First-principles data

## RuAsP (P2/m)
r2SCAN + SOC results
valence-band spin splitting Δ<sub>v</sub>: 0.00 meV
α (VB spin splitting): 0.00 eV Å
spin splitting of the conduction band: 0.00 meV
coefficient α of the linear-in-k spin splitting in the conduction band: 0.00 eV Å

## orthorhombic C<sub>2</sub>H<sub>3</sub>ClCuN (Pnma, No. 62)
r2SCAN + SOC results
valence-band spin splitting Δ<sub>v</sub>: 0.00 meV
α (VB spin splitting): 0.00 eV Å
spin splitting of the conduction band: 0.00 meV
coefficient α of the linear-in-k spin splitting in the conduction band: 0.00 eV Å

## Bi2GaAlO6 (P21/c)
r2SCAN + SOC results
valence-band spin splitting Δ<sub>v</sub>: 0.00 meV
α (VB spin splitting): 0.00 eV Å
spin splitting of the conduction band: 0.00 meV
coefficient α of the linear-in-k spin splitting in the conduction band: 0.00 eV Å

## monoclinic (H<sub>3</sub>O)Cl·H<sub>2</sub>O (P2<sub>1</sub>/c, No. 14)
r2SCAN + SOC results
valence-band spin splitting Δ<sub>v</sub>: 0.00 meV
α (VB spin splitting): 0.00 eV Å
spin splitting of the conduction band: 0.00 meV
coefficient α of the linear-in-k spin splitting in the conduction band: 0.00 eV Å

## trigonal Cs<sub>2</sub>I<sub>3</sub>Rb (P-3m1, No. 164)
r2SCAN + SOC results
valence-band spin splitting Δ<sub>v</sub>: 0.00 meV
α (VB spin splitting): 0.00 eV Å
spin splitting of the conduction band: 0.00 meV
coefficient α of the linear-in-k spin splitting in the conduction band: 0.00 eV Å

## tetragonal O<sub>4</sub>PbRa<sub>2</sub> (I4/mmm, No. 139)
r2SCAN + SOC results
valence-band spin splitting Δ<sub>v</sub>: 0.00 meV
α (VB spin splitting): 0.00 eV Å
spin splitting of the conduction band: 0.00 meV
coefficient α of the linear-in-k spin splitting in the conduction band: 0.00 eV Å

## monoclinic C<sub>2</sub>H<sub>6</sub>NaO<sub>3</sub>PSe (P2<sub>1</sub>/c, No. 14)
r2SCAN + SOC results
valence-band spin splitting Δ<sub>v</sub>: 0.00 meV
α (VB spin splitting): 0.00 eV Å
spin splitting of the conduction band: 0.00 meV
coefficient α of the linear-in-k spin splitting in the conduction band: 0.00 eV Å

## triclinic C<sub>32</sub>H<sub>26</sub>N<sub>2</sub>O<sub>12</sub> (P-1, No. 2)
r2SCAN + SOC results
valence-band spin splitting Δ<sub>v</sub>: 0.00 meV
α (VB spin splitting): 0.00 eV Å
spin splitting of the conduction band: 0.00 meV
coefficient α of the linear-in-k spin splitting in the conduction band: 0.00 eV Å

## monoclinic AgF<sub>3</sub>Pd (P2<sub>1</sub>/m, No. 11)
r2SCAN + SOC results
valence-band spin splitting Δ<sub>v</sub>: 0.00 meV
α (VB spin splitting): 0.00 eV Å
spin splitting of the conduction band: 0.00 meV
coefficient α of the linear-in-k spin splitting in the conduction band: 0.00 eV Å

## trigonal CaF<sub>9</sub>Hg<sub>2</sub>Rb<sub>3</sub> (P-3m1, No. 164)
r2SCAN + SOC results
valence-band spin splitting Δ<sub>v</sub>: 0.00 meV
α (VB spin splitting): 0.00 eV Å
spin splitting of the conduction band: 0.00 meV
coefficient α of the linear-in-k spin splitting in the conduction band: 0.00 eV Å

## hexagonal Li<sub>6</sub>P<sub>4</sub>W (P6<sub>3</sub>mc, No. 186)
r2SCAN + SOC results
valence-band spin splitting Δ<sub>v</sub>: 0.00 meV
spin splitting of the conduction band: 0.00 meV

## orthorhombic La<sub>2</sub>N<sub>4</sub>U (Pbam, No. 55)
r2SCAN + SOC results
valence-band spin splitting Δ<sub>v</sub>: 0.00 meV
α (VB spin splitting): 0.00 eV Å
spin splitting of the conduction band: 0.00 meV
coefficient α of the linear-in-k spin splitting in the conduction band: 0.00 eV Å